crystal & symmetry & theory & remark & result \\
\hline
SiN & Pbca, #61 & r2SCAN & - & volume of the unit cell 189.0 Å³; number of formula units Z 8 \\
MgZn₃O₄ & P3m1, #156 & r2SCAN & - & volume of the unit cell 94.48 Å³; number of formula units Z 1; volume per atom 11.81 Å³ \\
Zn₂F₅ & Cmmm, #65 & PBEsol & - & volume of the unit cell 190.0 Å³; number of atoms in the cell 14 \\
W2Si3As3Se4 & P-6 & r2SCAN+D4 & - & volume of the unit cell 548.2 Å³; number of atoms in the cell 24; volume per atom 22.84 Å³ \\
chalcopyrite CuInS2 & I-42d & PBEsol & - & volume of the unit cell 332.0 Å³; number of formula units Z 4 \\
In₃Al₂P₂Sb₃ & Imm2, #44 & LDA & - & volume of the unit cell 562.6 Å³; number of formula units Z 2 \\
zinc-blende GaP & - & PET-OMat-S (machine-learned potential) & - & volume of the unit cell (8 atoms) 166.9 Å³ \\
PtPd₂Al & Fmmm, #69 & HSE06 & - & volume of the unit cell (32 atoms) 467.3 Å³ \\
In₄SbS₃ & I4/mmm, #139 & r2SCAN+rVV10 & - & volume of the unit cell 375.0 Å³; number of formula units Z 2; volume per atom 23.44 Å³ \\
CoNi2InB & P4/mmm & r2SCAN & - & volume of the unit cell (Z = 1) 58.15 Å³ \\
Ga₂Al₃P₅ & Cm, #8 & PBEsol & - & volume of the unit cell 406.5 Å³; number of formula units Z 2 \\
TaTiW & Imma & r2SCAN & - & volume of the unit cell 203.8 Å³; number of formula units Z 4 \\
Na₃AuO₂ & P4₂/mnm, #136 & MACE-MPA-0 (machine-learned potential) & - & volume of the unit cell (24 atoms) 438.5 Å³; volume per atom 18.27 Å³ \\
Ta₄GaTe₂Se₂S₄ & Imm2, #44 & HSE06 & - & volume of the unit cell 593.6 Å³; number of atoms in the cell 26 \\
Sn₂GeSiO₈ & Pm, #6 & SevenNet-0+D3(BJ) (machine-learned potential) & - & volume of the unit cell (12 atoms) 126.3 Å³ \\
BaAg₂InSe₄ & I4̄2m, #121 & PET-MAD-S 1.6 (machine-learned potential) & - & volume of the unit cell 440.0 Å³; number of formula units Z 2; volume per atom 27.50 Å³ \\
Bi₃InSn₂Se₈ & C2/m, #12 & r2SCAN+rVV10 & - & volume of the unit cell 791.8 Å³; number of atoms in the cell 28; volume per atom 28.28 Å³ \\
PON & R32, #155 & r2SCAN & - & volume of the unit cell (hexagonal axes, 27 atoms) 381.2 Å³ \\
GaAl₃SbPAs₂ & Amm2, #38 & PET-MAD-S 1.6+D3(BJ) (machine-learned potential) & - & volume of the unit cell (16 atoms) 374.6 Å³; volume per atom 23.41 Å³ \\
zinc-blende BeO & - & WC & - & volume of the unit cell 54.78 Å³; number of atoms in the cell 8; volume per atom 6.848 Å³ \\
SiGe & P3m1, #156 & rev-vdW-DF2 & - & volume of the unit cell (8 atoms) 176.2 Å³; volume per atom 22.02 Å³ \\
CuAuAgSn₂ & P3m1, #156 & AM05 & - & volume of the unit cell 99.70 Å³; number of formula units Z 1 \\
Co₄Ni₂AlIn₅ & I4/mmm, #139 & PBEsol & - & volume of the unit cell 339.3 Å³; number of atoms in the cell 24 \\
Mg₂Hg₂SeTe₃ & Pm, #6 & r2SCAN & - & volume of the unit cell 262.8 Å³; number of formula units Z 1 \\
CaZnF4 & P4/mmm & SevenNet-0 (machine-learned potential) & - & volume of the unit cell 74.29 Å³; number of formula units Z 1 \\
rock-salt InN & Fm-3m & r2SCAN & - & volume of the unit cell 100.9 Å³; number of atoms in the cell 8; volume per atom 12.61 Å³ \\
Al₂GeV₂O₁₀ & Cmcm, #63 & r2SCAN+U & - & volume of the unit cell (Z = 8) 1291 Å³; volume per atom 10.76 Å³ \\
Rb2AgCl & Cmcm & SevenNet-0 (machine-learned potential) & - & volume of the unit cell (Z = 4) 693.4 Å³ \\
Sc₂PtAu & P4/mmm, #123 & r2SCAN & - & volume of the unit cell (Z = 2) 148.2 Å³; volume per atom 18.53 Å³ \\
CsAlTeS & Ima2, #46 & HSEsol & - & volume of the unit cell (16 atoms) 514.4 Å³; volume per atom 32.15 Å³ \\
AgInSn & P3m1, #156 & PET-OMat-S (machine-learned potential) & doubtful: it relaxed to a cell whose proportions differ from the given one's by over 8% & volume of the unit cell 72.27 Å³; number of atoms in the cell 3 \\
V2Pt & Cmcm & PBE & - & volume of the unit cell (12 atoms) 174.4 Å³ \\